DFT results

Calculations on orthorhombic Al$_4$Co$_3$Cu$_2$Ti$_3$ (space group C222) with GGA-PBEsol yield a volume of the unit cell of 316.0 Å³, a number of atoms in the cell of 24 and a volume per atom of 13.16 Å³.